Compound; Theory; Second-order elastic constant C11 [GPa]; Second-order elastic constant C12 [GPa]; Second-order elastic constant C13 [GPa]; Second-order elastic constant C22 [GPa]; Second-order elastic constant C23 [GPa]; Second-order elastic constant C33 [GPa]
spodumene (AlLiSi2O6); DFT-r2SCAN; 229; 96.9; 106; 230; 91.3; 287